G0W0@r2SCAN gives monoclinic InTaO$_4$ a calculated band gap by G0W0 of 5.76 eV.
G0W0@r2SCAN gives K2PtTe2 (space group Immm) a calculated band gap by G0W0 of 1.91 eV.
G0W0@r2SCAN gives Bi3SbTe6 (space group P21/m) a calculated band gap by G0W0 of 1.00 eV.